First-principles data

At the r²SCAN+rVV10 level, orthorhombic HgNaI (No. 63) shows a unit cell volume (24 atoms) of 737.3 Å³.